Calculated properties

1. Cu2MgGeSe4 [I-42m]: r2SCAN meta-GGA unit cell volume 361.9 Å³, number of atoms in the cell 16, volume per atom 22.62 Å³
2. LiZnIn2Br5 [Cmc21]: r2SCAN+rVV10 volume of the unit cell 1035 Å³, number of atoms in the cell 36, volume per atom 28.74 Å³
3. TiPt2SSe5 [P3m1]: rVV10 cell volume V (9 atoms) 197.1 Å³
4. LiGe2Cl3 [P-3m1]: r2SCAN+D4 cell volume (12 atoms) 313.0 Å³